First-principles data

## RbCu3As3 [Pm-3n]
r²SCAN+rVV10 results
net moment: 0.00 μB/formula unit

## BaCdSe2 [Pnma]
r²SCAN+rVV10 results
magnetic moment: 0.00 μB/formula unit